[r2SCAN with HSE06 band edges] orthorhombic Be2N3P (No. 36), Cu_{Be} defect, in the growth that favours it most: formation energy (E_F = E_g/2) = 2.77 eV